Computed values

Q: What does r2SCAN give for CuPdMgLa (#160)?
A: The La 5d orbital occupancy per atom is 2.4, the occupied La 5d band centre relative to EF is -2.14 eV, the La 4f orbital occupancy per atom is 0.2, the occupied La 4f band centre relative to EF is -2.15 eV, the Pd 4d orbital occupancy per atom is 9.4 and the occupied Pd 4d band centre relative to EF is -3.32 eV.

Task: estimate the r2SCAN+rVV10 result for C14H6AgN7O3 (#8).
Answer: stiffness coefficient c11 21.8 GPa, stiffness coefficient c12 16.4 GPa, stiffness coefficient c13 8.8 GPa, stiffness coefficient c22 17.0 GPa, stiffness coefficient c23 14.0 GPa and stiffness coefficient c33 27.2 GPa